Ti4C (Pm-3m) by HISS → volume of the conventional unit cell 74.03 Å³, number of formula units Z 1
Sr2CuHfSe5 (Cmc2_1) by r2SCAN+rVV10 → volume of the conventional unit cell (Z = 4) 885.2 Å³
AgMg15O16 (I4/mmm) by r2SCAN → cell volume V 611.2 Å³, number of formula units Z 2
InVF3 (Pm-3m) by r2SCAN+U → unit cell volume 73.40 Å³, number of formula units Z 1
Sr15AcBiCr15O64 (P-4) by r2SCAN → cell volume (96 atoms) 1348 Å³
Ce15B8N25 (R-3c) by r2SCAN+D4 → cell volume (hexagonal axes, Z = 6) 3632 Å³
PtIr2O6 (Pnma) by r2SCAN → unit-cell volume 392.8 Å³, number of atoms in the cell 36
B2 YMg (Pm-3m) by PBE → cell volume V (Z = 1) 55.00 Å³
wurtzite gallium(III) arsenide by r2SCAN → unit cell volume 91.00 Å³, number of formula units Z 2, volume per atom 22.75 Å³
VTl2F4 (I4/mmm) by PBEsol → unit cell volume 233.1 Å³, number of atoms in the cell 14
Mg2Rh5B4 (Fmmm) by r2SCAN → unit cell volume 564.1 Å³, number of formula units Z 4
FeBSe3 (Cc) by r2SCAN+rVV10 → volume of the unit cell (Z = 4) 385.4 Å³, volume per atom 19.27 Å³